Calculated properties

Mn-Co-Pt-Pd compound MnCo8Pt2Pd (space group Amm2); HSE06 hybrid DFT; D(E) averaged from about 0.4 eV below to about 0.4 eV above EF: 0.248 states/eV per atom; spin polarisation near the Fermi level: -31.88 %; maximum local spin moment: 4.104 μ_B
LiGeBO4 (space group I-4), Mn-for-Li substitution (MnLi); r2SCAN with HSE06 band edges (remark: further charges may be stable); ZPL position for electron capture by a center of charge +2: 5.28 eV; Franck–Condon relaxation energy on electron trapping by the +2 charge state: 1.42 eV; average phonon energy for electron capture in charge state +2: 75 meV; lower-bound estimate of the Huang–Rhys parameter S for electron trapping in charge state +2: 19.0; luminescence peak if a centre of charge +2 captures an electron radiatively: 3.85 eV
bismuth cadmium iridium oxide BiCdIrO6 (space group P-31c); r2SCAN meta-GGA; hull distance: 36 meV atom⁻¹; cohesive energy per atom: 4.03 eV per atom; theoretical density: 8.53 g/cm^3; formation energy with SOC: -0.926 eV per atom
U2SeS (space group R-3m); r2SCAN meta-GGA; plasma frequency: 1.49 eV; root-mean-square Fermi velocity: 1.97 ×10⁵ m/s; product of electrical resistivity ρ and carrier mean free path λ: 46.3 ×10⁻¹⁶ Ω m²; ħω_p,min: 1.20 eV; ωp,max: 1.61 eV; ρλ along the most favorable axis: 39.4 ×10⁻¹⁶ Ω m²
Ba-Zn compound BaZn (space group Pm-3m); GGA-PBEsol; D(E) averaged from about 0.2 eV below to about 0.2 eV above EF: 0.757 states/eV per atom; mean Fermi speed: 6.283 10⁵ m/s; isotropically averaged Drude plasma energy: 5.107 eV; ρ0λ averaged over transport directions: 12.82 10⁻¹⁶ Ω m²
Ge2Se3 (space group R-3m), absolute temperature 300 K; r2SCAN+rVV10; third- to second-order force ratio F3/F2 in percent at classical thermal displacements: 20; four-phonon scattering as a percentage of all scattering of heat-carrying phonons: 6; off-diagonal contribution to lattice thermal conductivity in percent: 4
bismuth tin sulfide BiSn3S6 (space group P2_1/m); r2SCAN+rVV10; Bi-6s N(EF) per eV per Bi atom: 0.027; Bi-6p N(EF) per eV per Bi atom: 0.082; Sn-5s N(EF) per eV per Sn atom: 0.22; Sn-5p N(EF) per eV per Sn atom: 0.064; S-3p N(EF) per eV per S atom: 0.20
platinum tin selenide Pt2SnSe6 (space group C2/m); r2SCAN+rVV10; electron effective mass at 16° from [101]: 0.36 m_0; electron effective mass at 8° from [10−1]: 0.54 m_0; me* along b: 0.63 m_0